Computed values

formula; space group; system; theory; remark; Sommerfeld coefficient γ [mJ/(mol K²)]
Pt₂NbCd; P4/mmm; -; PBEsol+DMFT; -; 4.084
Mo₂Sc₂C₃; C2/m; (001) slab, 5.2 Å film; PBEsol+DMFT; -; 11.396
Fe₆Mn; C2/m; +3% uniaxial strain along [010]; PBEsol+DMFT; not the ground state; 58.114
CoTa₂; I4/mcm; -; PBEsol+DMFT; -; 6.024
VTiZr₂N₄; P3m1; on the lattice of Zr2TiNbN4; PBEsol+DMFT; -; 16.840
IrNbTa₂; Fm3̄m; -; PBEsol+DMFT; -; 3.956
Ti2Sn; P63/mmc; -; PBEsol+DMFT; -; 1.668
Co₂PdGe₂; P4/mbm; -; PBEsol+DMFT; -; 10.290